First-principles data

Within r²SCAN+rVV10, monoclinic BiInSe2 [C2/m, monoclinic] is found to have a Bi-6s N(EF) per eV per Bi atom of 0.00, a Bi-6p N(EF) per eV per Bi atom of 0.055, an In-5s N(EF) per eV per In atom of 0.003, an In-5p N(EF) per eV per In atom of 0.00 and a Se-4p N(EF) per eV per Se atom of 0.012.
Within r²SCAN, orthorhombic Mg2Pt5Ge [Pbam, orthorhombic] is found to have a Pt-5d N(EF) per eV per Pt atom of 0.094, a Ge-4s N(EF) per eV per Ge atom of 0.024 and a Ge-4p N(EF) per eV per Ge atom of 0.13.